## TiTaMn2 (space group P4/mmm)
r2SCAN meta-GGA results
Ti-site Vzz: 0.39 ×10²¹ V/m²
EFG asymmetry parameter η at the Ti site: 0.00
magnitude of the Ti quadrupole coupling constant: 2.35 MHz
maximum titanium nuclear quadrupole resonance (NQR) frequency: 0.504 MHz
Ta-site Vzz: -2.80 ×10²¹ V/m²
EFG asymmetry parameter η at the Ta site: 0.00

## MnFe (space group Pmmn)
r2SCAN meta-GGA results
Mn-site Vzz: -1.11 ×10²¹ V/m²
EFG asymmetry parameter η at the Mn site: 0.57
magnitude of the Mn quadrupole coupling constant: 8.84 MHz
maximum manganese nuclear quadrupole resonance (NQR) frequency: 2.51 MHz
Fe-site Vzz: 4.21 ×10²¹ V/m²
EFG asymmetry parameter η at the Fe site: 0.38

## Sr2MgCu3Ge4 (space group P-4m2)
r2SCAN meta-GGA results
Sr-site Vzz: 3.38 ×10²¹ V/m²
EFG asymmetry parameter η at the Sr site: 0.01
magnitude of the Sr quadrupole coupling constant: 25.0 MHz
maximum strontium nuclear quadrupole resonance (NQR) frequency: 4.16 MHz
Mg-site Vzz: -0.47 ×10²¹ V/m²
EFG asymmetry parameter η at the Mg site: 0.00

## KMnCl2F (space group P4/mmm)
r²SCAN+U results
K-site Vzz: 0.22 ×10²¹ V/m²
EFG asymmetry parameter η at the K site: 0.00
magnitude of the K quadrupole coupling constant: 0.325 MHz
maximum potassium nuclear quadrupole resonance (NQR) frequency: 0.163 MHz
Mn-site Vzz: -6.27 ×10²¹ V/m²
EFG asymmetry parameter η at the Mn site: 0.00

## BaIrZn3 (space group Imma)
r2SCAN meta-GGA results
Ba-site Vzz: -2.29 ×10²¹ V/m²
EFG asymmetry parameter η at the Ba site: 0.01
magnitude of the Ba quadrupole coupling constant: 13.1 MHz
maximum barium nuclear quadrupole resonance (NQR) frequency: 6.54 MHz

## RbMgScO3 (space group Cmcm)
r2SCAN meta-GGA results
Rb-site Vzz: 12.2 ×10²¹ V/m²
EFG asymmetry parameter η at the Rb site: 0.01
magnitude of the Rb quadrupole coupling constant: 39.4 MHz
maximum rubidium nuclear quadrupole resonance (NQR) frequency: 19.7 MHz
Mg-site Vzz: -0.23 ×10²¹ V/m²
EFG asymmetry parameter η at the Mg site: 0.39

## Ca3NBr3 (space group P21/m)
r²SCAN+rVV10 results
N-site Vzz: -0.56 ×10²¹ V/m²
EFG asymmetry parameter η at the N site: 0.26
magnitude of the N quadrupole coupling constant: 0.275 MHz
maximum nitrogen nuclear quadrupole resonance (NQR) frequency: 0.224 MHz

## La2MgIr2 (space group C2/c)
r2SCAN meta-GGA results
La-site Vzz: 9.56 ×10²¹ V/m²
EFG asymmetry parameter η at the La site: 0.97
magnitude of the La quadrupole coupling constant: 47.6 MHz
maximum lanthanum nuclear quadrupole resonance (NQR) frequency: 9.17 MHz
Mg-site Vzz: -2.74 ×10²¹ V/m²
EFG asymmetry parameter η at the Mg site: 0.33

## CuAuIn2Se4 (space group I-42m)
r²SCAN+rVV10 results
Cu-site Vzz: -1.27 ×10²¹ V/m²
EFG asymmetry parameter η at the Cu site: 0.00
magnitude of the Cu quadrupole coupling constant: 6.78 MHz
maximum copper nuclear quadrupole resonance (NQR) frequency: 3.39 MHz
In-site Vzz: 1.20 ×10²¹ V/m²
EFG asymmetry parameter η at the In site: 0.00

## Ca2Ni4RuGe3 (space group P-4m2)
r2SCAN meta-GGA results
Ca-site Vzz: -0.73 ×10²¹ V/m²
EFG asymmetry parameter η at the Ca site: 0.26
magnitude of the Ca quadrupole coupling constant: 0.723 MHz
maximum calcium nuclear quadrupole resonance (NQR) frequency: 0.154 MHz
Ru-site Vzz: -2.10 ×10²¹ V/m²
EFG asymmetry parameter η at the Ru site: 0.00

## RbCaCdCl5 (space group C2/c)
r²SCAN+rVV10 results
Rb-site Vzz: 4.22 ×10²¹ V/m²
EFG asymmetry parameter η at the Rb site: 0.22
magnitude of the Rb quadrupole coupling constant: 13.6 MHz
maximum rubidium nuclear quadrupole resonance (NQR) frequency: 6.86 MHz
Ca-site Vzz: -2.63 ×10²¹ V/m²
EFG asymmetry parameter η at the Ca site: 0.12

## BaSr3Bi4O12 (space group P1)
r2SCAN meta-GGA results
Ba-site Vzz: -8.02 ×10²¹ V/m²
EFG asymmetry parameter η at the Ba site: 0.44
magnitude of the Ba quadrupole coupling constant: 45.8 MHz
maximum barium nuclear quadrupole resonance (NQR) frequency: 23.6 MHz

## La2Pt4AuSb3 (space group P-4m2)
r2SCAN meta-GGA results
La-site Vzz: -1.09 ×10²¹ V/m²
magnitude of the La quadrupole coupling constant: 5.44 MHz
maximum lanthanum nuclear quadrupole resonance (NQR) frequency: 1.14 MHz

## NdCo3Ga2 (space group P6/mmm)
r2SCAN meta-GGA results
Ga-site Vzz: -9.42 ×10²¹ V/m²
EFG asymmetry parameter η at the Ga site: 0.76
magnitude of the Ga quadrupole coupling constant: 38.9 MHz
maximum gallium nuclear quadrupole resonance (NQR) frequency: 21.3 MHz

## CsK4AuBi2 (space group P63/mmc)
r²SCAN+rVV10 results
Cs-site Vzz: 3.96 ×10²¹ V/m²
EFG asymmetry parameter η at the Cs site: 0.00
magnitude of the Cs quadrupole coupling constant: 0.328 MHz
maximum cesium nuclear quadrupole resonance (NQR) frequency: 0.070 MHz
Bi-site Vzz: 36.6 ×10²¹ V/m²
EFG asymmetry parameter η at the Bi site: 0.00

## RbHgPuS3 (space group Cmcm)
r²SCAN+rVV10 results
Rb-site Vzz: 1.56 ×10²¹ V/m²
magnitude of the Rb quadrupole coupling constant: 5.03 MHz
maximum rubidium nuclear quadrupole resonance (NQR) frequency: 2.52 MHz

## KLi6RuO6 (space group R-3m)
r2SCAN meta-GGA results
K-site Vzz: -2.51 ×10²¹ V/m²
EFG asymmetry parameter η at the K site: 0.00
magnitude of the K quadrupole coupling constant: 3.65 MHz
maximum potassium nuclear quadrupole resonance (NQR) frequency: 1.83 MHz
Li-site Vzz: 0.21 ×10²¹ V/m²
EFG asymmetry parameter η at the Li site: 0.41

## Y2AlSn (space group Amm2)
r2SCAN meta-GGA results
Al-site Vzz: 1.33 ×10²¹ V/m²
EFG asymmetry parameter η at the Al site: 0.98
magnitude of the Al quadrupole coupling constant: 4.71 MHz
maximum aluminum nuclear quadrupole resonance (NQR) frequency: 1.25 MHz
Sn-site Vzz: -6.78 ×10²¹ V/m²
EFG asymmetry parameter η at the Sn site: 0.16

## Sc3Ru2PdGa3 (space group P-62m)
r2SCAN meta-GGA results
Sc-site Vzz: 2.11 ×10²¹ V/m²
EFG asymmetry parameter η at the Sc site: 0.29
magnitude of the Sc quadrupole coupling constant: 11.2 MHz
maximum scandium nuclear quadrupole resonance (NQR) frequency: 2.38 MHz
Ru-site Vzz: 5.80 ×10²¹ V/m²
EFG asymmetry parameter η at the Ru site: 0.00

## Ti2Mn2RhIrAl2 (space group P-4m2)
r2SCAN meta-GGA results
Al-site Vzz: -0.26 ×10²¹ V/m²
magnitude of the Al quadrupole coupling constant: 0.924 MHz
maximum aluminum nuclear quadrupole resonance (NQR) frequency: 0.276 MHz

## NaFeW2O8 (space group P2/c)
r²SCAN+U results
Na-site Vzz: -0.73 ×10²¹ V/m²
EFG asymmetry parameter η at the Na site: 0.00
magnitude of the Na quadrupole coupling constant: 1.85 MHz
maximum sodium nuclear quadrupole resonance (NQR) frequency: 0.923 MHz
Fe-site Vzz: -2.66 ×10²¹ V/m²
EFG asymmetry parameter η at the Fe site: 0.91

## Sc2RuPdGa4 (space group Amm2)
r2SCAN meta-GGA results
Ru-site Vzz: 2.14 ×10²¹ V/m²
EFG asymmetry parameter η at the Ru site: 0.25
magnitude of the Ru quadrupole coupling constant: 23.8 MHz
maximum ruthenium nuclear quadrupole resonance (NQR) frequency: 7.06 MHz
Pd-site Vzz: 7.23 ×10²¹ V/m²
EFG asymmetry parameter η at the Pd site: 0.22

## Mn5Co (space group Cmmm)
r2SCAN meta-GGA results
Co-site Vzz: 0.53 ×10²¹ V/m²
EFG asymmetry parameter η at the Co site: 0.84
magnitude of the Co quadrupole coupling constant: 5.43 MHz
maximum cobalt nuclear quadrupole resonance (NQR) frequency: 1.08 MHz

## Pt2Cu3Zn (space group P21/m)
r2SCAN meta-GGA results
Zn-site Vzz: 4.75 ×10²¹ V/m²
EFG asymmetry parameter η at the Zn site: 0.02
magnitude of the Zn quadrupole coupling constant: 14.0 MHz
maximum zinc nuclear quadrupole resonance (NQR) frequency: 4.20 MHz

## perovskite-type SmRh3B
r2SCAN meta-GGA results
Sm-site Vzz: 0.00 ×10²¹ V/m²
Rh-site Vzz: -4.24 ×10²¹ V/m²
EFG asymmetry parameter η at the Rh site: 0.00
B-site Vzz: 0.00 ×10²¹ V/m²

## Hf3RhO (space group Cmcm)
r2SCAN meta-GGA results
Rh-site Vzz: 13.1 ×10²¹ V/m²
EFG asymmetry parameter η at the Rh site: 0.46
O-site Vzz: -1.28 ×10²¹ V/m²
EFG asymmetry parameter η at the O site: 0.55
magnitude of the O quadrupole coupling constant: 0.790 MHz
maximum oxygen nuclear quadrupole resonance (NQR) frequency: 0.225 MHz

## LaLuNi2Si4 (space group Amm2)
r2SCAN meta-GGA results
La-site Vzz: 6.26 ×10²¹ V/m²
EFG asymmetry parameter η at the La site: 0.47
magnitude of the La quadrupole coupling constant: 31.2 MHz
maximum lanthanum nuclear quadrupole resonance (NQR) frequency: 6.53 MHz
Lu-site Vzz: 4.82 ×10²¹ V/m²
EFG asymmetry parameter η at the Lu site: 0.43

## CdThV2O8 (space group I-4m2)
r2SCAN meta-GGA results
Cd-site Vzz: 4.52 ×10²¹ V/m²
EFG asymmetry parameter η at the Cd site: 0.00
Th-site Vzz: 13.2 ×10²¹ V/m²
EFG asymmetry parameter η at the Th site: 0.00
magnitude of the Th quadrupole coupling constant: 994 MHz
maximum thorium nuclear quadrupole resonance (NQR) frequency: 298 MHz

## La2Ir4Sn3Ge (space group P-4m2)
r2SCAN meta-GGA results
La-site Vzz: 4.02 ×10²¹ V/m²
EFG asymmetry parameter η at the La site: 0.17
magnitude of the La quadrupole coupling constant: 20.0 MHz
maximum lanthanum nuclear quadrupole resonance (NQR) frequency: 4.27 MHz
Ge-site Vzz: -4.23 ×10²¹ V/m²
EFG asymmetry parameter η at the Ge site: 0.00

## HfMn10Si2 (space group Cmcm)
r2SCAN meta-GGA results
Hf-site Vzz: -4.51 ×10²¹ V/m²
EFG asymmetry parameter η at the Hf site: 0.67
magnitude of the Hf quadrupole coupling constant: 367 MHz
maximum hafnium nuclear quadrupole resonance (NQR) frequency: 75.0 MHz
Si-site Vzz: -3.43 ×10²¹ V/m²
EFG asymmetry parameter η at the Si site: 0.83

## C7H15NO3 (space group P21)
r²SCAN+rVV10 results
N-site Vzz: -0.117 ×10²¹ V/m²
EFG asymmetry parameter η at the N site: 0.97
magnitude of the N quadrupole coupling constant: 0.058 MHz
maximum nitrogen nuclear quadrupole resonance (NQR) frequency: 0.058 MHz

## Ni9AlSb2 (space group P4/mmm)
r2SCAN meta-GGA results
Al-site Vzz: -0.09 ×10²¹ V/m²
EFG asymmetry parameter η at the Al site: 0.00
magnitude of the Al quadrupole coupling constant: 0.329 MHz
maximum aluminum nuclear quadrupole resonance (NQR) frequency: 0.099 MHz
Sb-site Vzz: 2.40 ×10²¹ V/m²
EFG asymmetry parameter η at the Sb site: 0.00